rhombohedral CoPt2Cu in R3m / EAM (force field) / volume of the conventional unit cell (hexagonal axes, Z = 3) 158.8 Å³
NbSn in R-3m / DFT (r2SCAN) / volume of the conventional unit cell (hexagonal axes, 6 atoms) 120.7 Å³
rhombohedral Na5Br4Cl in R-3m / DFT (r2SCAN) / volume of the conventional unit cell (hexagonal axes) 762.6 Å³ / number of atoms in the cell 30
hexagonal BaZnSi in P6_3/mmc / hybrid DFT (HSE06) / volume of the conventional unit cell (Z = 2) 163.0 Å³